orthorhombic GaAl<sub>2</sub>SbAs<sub>2</sub> in #44 was studied in PET-OMAD-S (machine-learned potential), where its conventional cell volume (12 atoms) equals 296.3 Å³.
trigonal TaNbMo<sub>4</sub> in #164 was studied in r²SCAN, where its conventional cell volume equals 97.87 Å³ and its number of formula units Z equals 1.
1T-VSe<sub>2</sub> in #164 was studied in BEEF-vdW (remark: doubtful: it relaxed to a cell whose proportions differ from the given one's by over 8%), where its conventional cell volume equals 65.19 Å³ and its number of atoms in the cell equals 3.
Within PET-OMAD-S (machine-learned potential), rock salt PbSe in #225 is found to have a conventional cell volume (8 atoms) of 227.5 Å³.
Co4NiSi10 in I4/m was studied in PBE, where its conventional cell volume equals 386.2 Å³ and its number of atoms in the cell equals 30.
tetragonal Mo<sub>5</sub>OsGaSi in #99 was studied in PBEsol, where its conventional cell volume equals 117.0 Å³ and its number of atoms in the cell equals 8.
monoclinic TlNb<sub>2</sub>O<sub>4</sub>N in #11 was studied in r2SCAN+rVV10, where its conventional cell volume equals 248.8 Å³ and its number of formula units Z equals 2.
Nb2C in P-3m1 was studied in PET-OMAD-S (machine-learned potential), where its conventional cell volume (Z = 1) equals 41.50 Å³.
hexagonal Mn<sub>2</sub>BiGaO<sub>5</sub> in #194 was studied in PBE+U, where its conventional cell volume equals 255.4 Å³ and its number of formula units Z equals 2.
tetragonal HfZrAg<sub>2</sub> in #99 was studied in r²SCAN, where its conventional cell volume equals 78.62 Å³ and its number of formula units Z equals 1.
Within r²SCAN, orthorhombic WFeB<sub>2</sub> in #26 is found to have a conventional cell volume of 74.80 Å³, a number of atoms in the cell of 8 and a volume per atom of 9.350 Å³.
rhombohedral InBSb<sub>2</sub> in #160 was studied in PBEsol, where its conventional cell volume (hexagonal axes, Z = 6) equals 573.3 Å³.
Within r²SCAN, tetragonal Ga<sub>2</sub>SbBi in #122 is found to have a conventional cell volume (Z = 4) of 486.0 Å³ and a volume per atom of 30.38 Å³.
Within r2SCAN+rVV10, trigonal HfSn<sub>2</sub>S<sub>6</sub> in #162 is found to have a conventional cell volume of 208.0 Å³ and a number of formula units Z of 1.
Within r2SCAN+rVV10, monoclinic C<sub>4</sub>HBr<sub>2</sub>NO<sub>2</sub> in #14 is found to have a conventional cell volume (40 atoms) of 599.6 Å³.
Within HSE06, orthorhombic ordered Mg<sub>0.25</sub>Cd<sub>0.75</sub>Se<sub>0.25</sub>Te<sub>0.25</sub>S<sub>0.5</sub> in #38 is found to have a conventional cell volume of 448.4 Å³ and a number of atoms in the cell of 16.
VF2 in Pmn21 was studied in r2SCAN+U, where its conventional cell volume (Z = 8) equals 306.5 Å³ and its volume per atom equals 12.77 Å³.
Within PBE+U, orthorhombic Pb<sub>5</sub>HfCr<sub>4</sub>O<sub>15</sub> in #35 is found to have a conventional cell volume (50 atoms) of 654.5 Å³.
Within PET-MAD-S 1.6 (machine-learned potential), orthorhombic TiAs<sub>2</sub> in #58 is found to have a conventional cell volume of 414.7 Å³ and a number of formula units Z of 8.
Within r2SCAN+rVV10, TbH2Br in R-3m is found to have a conventional cell volume (hexagonal axes) of 376.6 Å³ and a number of formula units Z of 6.
Within r²SCAN, half-Heusler NbIrSn is found to have a conventional cell volume of 238.6 Å³ and a number of formula units Z of 4.
tetragonal Fe2B in I4/mcm was studied in revPBE, where its conventional cell volume (Z = 4) equals 110.2 Å³.
Within r²SCAN, monoclinic Sc<sub>2</sub>HfN<sub>3</sub> in #12 is found to have a conventional cell volume of 274.1 Å³, a number of formula units Z of 4 and a volume per atom of 11.42 Å³.
RuPS in P21/c was studied in r²SCAN, where its conventional cell volume equals 182.6 Å³ and its number of formula units Z equals 4.
Li3VNi3O8 in R-3m was studied in PET-OMat-S (machine-learned potential), where its conventional cell volume (hexagonal axes) equals 432.5 Å³ and its number of atoms in the cell equals 45.
Within PBEsol, Ga4PAsSb2 in Cm is found to have a conventional cell volume of 395.8 Å³ and a number of atoms in the cell of 16.
tetragonal LiBiOTe in #129 was studied in HSE06, where its conventional cell volume (8 atoms) equals 160.6 Å³ and its volume per atom equals 20.07 Å³.
tetragonal HgMg<sub>4</sub>S<sub>5</sub> in #82 was studied in PBEsol, where its conventional cell volume equals 460.9 Å³ and its number of formula units Z equals 2.
Within HSE06, orthorhombic Cs<sub>4</sub>Ag<sub>2</sub>PBi in #38 is found to have a conventional cell volume of 649.7 Å³ and a number of formula units Z of 2.
orthorhombic ordered SnS<sub>0.5</sub>Se<sub>0.5</sub> in #59 was studied in PBE, where its conventional cell volume (8 atoms) equals 210.3 Å³ and its volume per atom equals 26.29 Å³.
Within r2SCAN+rVV10, monoclinic MnIn<sub>18</sub>Ga<sub>17</sub>As<sub>35</sub>Se in #6 is found to have a conventional cell volume of 1822 Å³ and a number of formula units Z of 1.
tetragonal LaZnPO in #129 was studied in r²SCAN, where its conventional cell volume equals 144.9 Å³ and its number of formula units Z equals 2.